Calculated properties

Within DFT-r2SCAN, cubic silicon diphosphate (No. 205) (remark: the highest polar mode's) is found to have a TO(Γ) frequency of 1221 cm⁻¹. Within B3LYP, rhombohedral chromic bromide (remark: it relaxed far from the starting structure; the highest polar mode's) is found to have a TO(Γ) frequency of 298 cm⁻¹. B1 cadmium monoxide was studied in AM05, where its TO(Γ) frequency equals 246 cm⁻¹. Measurements on it find a zone-centre TO phonon of 270 cm⁻¹ (cubic).